{"formula": "SnPtS4", "sg": "#10", "xc": "PBE+D3(BJ)", "unit cell volume (6 atoms) [Å³]": 120.2, "volume per atom [Å³]": 20.03}
{"formula": "Cs2CuNbSe4", "sg": "#70", "xc": "rev-vdW-DF2", "volume of the unit cell (64 atoms) [Å³]": 2110}
{"formula": "In3AlP3Sb", "sg": "Pmm2", "xc": "DFT (r2SCAN)", "volume of the conventional unit cell (8 atoms) [Å³]": 211.9}
{"formula": "Zr9C8Sb2", "sg": "#166", "xc": "DFT (r2SCAN)", "unit cell volume (hexagonal axes, Z = 3) [Å³]": 883.5, "volume per atom [Å³]": 15.50}